DFT results

## rhombohedral SnTe (R-3, #148)
r2SCAN+rVV10 results
magnetic moment: 0.00 μ_B/atom

## Al2NbVTe6 (P1)
r2SCAN+rVV10 results
magnetic moment: 0.08 μ_B/atom

## orthorhombic Sr(N3)2 (Fddd, #70)
HSE06 results
magnetic moment: 0.00 μ_B/atom

## monoclinic Ag3CuCl8 (C2/m, #12)
r2SCAN+rVV10 results
magnetic moment: 0.00 μ_B/atom

## cubic Cs2UBr6 (Fm-3m, #225)
HSE06 results
magnetic moment: 0.22 μ_B/atom

## monoclinic K2NiPbO4 (P2/m, #10)
r2SCAN results
magnetic moment: 0.25 μ_B/atom

## ScTi2Mn (F-43m)
r2SCAN results
magnetic moment: 0.05 μ_B/atom

## monoclinic Ba3Ca (P2/m, #10)
r2SCAN results
magnetic moment: 0.00 μ_B/atom

## BaGa2MoS6 (P21)
r2SCAN results
magnetic moment: 0.00 μ_B/atom

## trigonal RbPuCl6 (P-31c, #163)
r2SCAN+U results
magnetic moment: 0.00 μ_B/atom

## orthorhombic Y3GeO7 (C2221, #20)
r2SCAN results
magnetic moment: 0.09 μ_B/atom

## Ni4Pt4Ga (I4/mmm)
r2SCAN results
magnetic moment: 0.41 μ_B/atom

## cubic HfRh3B (Pm-3m, #221)
r2SCAN results
magnetic moment: 0.00 μ_B/atom

## tetragonal Mn2NiAs2 (P-4m2, #115)
r2SCAN results
magnetic moment: 0.00 μ_B/atom

## cubic Mn3Si (Fm-3m, #225)
HSEsol results
magnetic moment: 0.86 μ_B/atom

## C10H12F6FeN4O6S2 (P-1)
r2SCAN+rVV10 results
magnetic moment: 0.10 μ_B/atom

## orthorhombic PtAlO4 (Cmmm, #65)
r2SCAN results
magnetic moment: 0.00 μ_B/atom

## trigonal TiFeOs2Al2 (P-3m1, #164)
r2SCAN results
magnetic moment: 0.00 μ_B/atom

## monoclinic SrPu(PO4)2 (C2/m, #12)
r2SCAN results
magnetic moment: 0.33 μ_B/atom

## monoclinic CsCuPSe3 (P21/c, #14)
r2SCAN results
magnetic moment: 0.00 μ_B/atom

## cubic SrMn7O12
r2SCAN+U results
magnetic moment: 1.35 μ_B/atom

## tetragonal LiAm5Se8 (I-4, #82)
r2SCAN results
magnetic moment: 2.14 μ_B/atom

## SnNbF6 (P21/c)
r2SCAN+rVV10 results
magnetic moment: 0.00 μ_B/atom

## hexagonal Ba2PdNiSb2 (P-6m2, #187), +2.4% biaxial strain in the (0001) plane, other dimensions held
r2SCAN results
magnetic moment: 0.09 μ_B/atom